orthorhombic TiLaO$_{3}$ in Pnma by SevenNet-l3i5 (machine-learned potential) -> unit cell volume 250.8 Å³, number of formula units Z 4, volume per atom 12.54 Å³